First-principles data

GdPdAuSi2 in I-4m2
functional: r2SCAN meta-GGA
unscreened plasma frequency: 4.81 eV
Fermi-surface rms average of vF: 7.08 ×10⁵ m/s
product of electrical resistivity ρ and carrier mean free path λ: 15.9 ×10⁻¹⁶ Ω m²
lowest free-carrier plasma energy: 4.25 eV
maximum Drude plasma frequency: 5.76 eV
ρ × λ (best axis): 11.5 ×10⁻¹⁶ Ω m²

Sc2NiCu3 in #166
functional: r2SCAN meta-GGA
unscreened plasma frequency: 4.61 eV
Fermi-surface rms average of vF: 4.32 ×10⁵ m/s
product of electrical resistivity ρ and carrier mean free path λ: 10.3 ×10⁻¹⁶ Ω m²
lowest free-carrier plasma energy: 3.55 eV
maximum Drude plasma frequency: 5.06 eV
ρ × λ (best axis): 8.90 ×10⁻¹⁶ Ω m²